Calculated properties

* aluminum tantalum carbide (Al2TaC2) (Immm), at 3 GPa: r2SCAN-L calculated E_gap 0.00 eV
* thallium dysprosium indium selenide (TlDy4In3Se8) (R-3m): HSE06 hybrid DFT (remark: 4f levels left out) calculated E_gap 1.24 eV
* pyrite-type ruthenium disulfide (Pa-3): LAK calculated E_gap 1.50 eV [measured: band gap 1.4 eV (laurite, approximate value)]
* Ba6Sb2AsSe (P21/c): HSE06 hybrid DFT calculated E_gap 0.00 eV